First-principles data

With BLYP, we obtain for orthorhombic InAlB2Sb2P2 [No. 25] (remark: doubtful: it includes the strain energy of another functional's geometry) an energy of mixing from InAlB2P4 and InAlB2Sb4 in the Pmm2 structure of 67.44 meV/atom.